Calculated properties

We ran r2SCAN meta-GGA on SrMgAg2Au4 intermetallic (R-3m) and found that its mean atomic volume is 20.8 Å^3/atom. We ran SevenNet-l3i5 (machine-learned potential) on Ag8Sn intermetallic (I4/mmm) and found that its mean atomic volume is 18.7 Å^3/atom. When BaPdLi2 intermetallic (R-3m) is calculated with DFT-LDA, the mean atomic volume is 22.8 Å^3/atom. When ScHfCu2 intermetallic (Fm-3m) is calculated with r2SCAN meta-GGA, the mean atomic volume is 16.8 Å^3/atom.